crystal	symmetry	case	method	result
Ca3UO6	R-3	at 300 K	r2SCAN	phonon thermal conductivity in the a direction inside one 100 nm grain 4.0 W/(m K); phonon thermal conductivity in the b direction inside one 100 nm grain 4.0 W/(m K); intragranular κ_lat along the c axis (grain size 100 nm) 3.6 W/(m K)
Ti2Ta2Nb2C3	C2/m	-0.75% biaxial strain in the (001) plane	SevenNet-0 (machine-learned potential)	strain energy 1.654 meV atom⁻¹; mean in-plane stress σ_∥ (positive = tensile) -2.551 GPa
Hf2Zn3	Cmcm	-	r2SCAN	volume-normalized absorption cross section of a small nanosphere in water (400–700 nm) 19 μm²/μm³; volume-normalized absorption cross section of a small nanosphere in water (700–1350 nm) 7.3 μm²/μm³
AgCdInS3	P21, monoclinic	elements: metals	r2SCAN	lowest formation energy of an A_B + B_A antisite defect pair 0.25 eV
Hf7ZrO16	P1, triclinic	-	r2SCAN	distance to the convex hull 20 meV atom⁻¹; E_coh 7.76 eV per atom; ρ_calc 9.90 g/cm³; formation energy E_f calculated with spin–orbit coupling (SOC) -3.770 eV per atom; cohesive energy per atom with spin-orbit coupling (SOC) 7.65 eV per atom
RhAuZn	P63/mmc, hexagonal	-	r2SCAN	volume-normalized absorption cross section of a small nanosphere in water (400–700 nm) 18 μm²/μm³; volume-normalized absorption cross section of a small nanosphere in water (700–1350 nm) 3.7 μm²/μm³
hexagonal GaN	-	F(N)-B(Ga) associate	r2SCAN	metastable (+1/0) level relative to the valence band maximum 1.60 eV
cubic Nb3Sn(111) deposited on rhombohedral Sb2Te3(0001)	-	-	r2SCAN+rVV10	shortest film–substrate distance 2.83 angstrom; interface dipole potential step ΔV -1.12 eV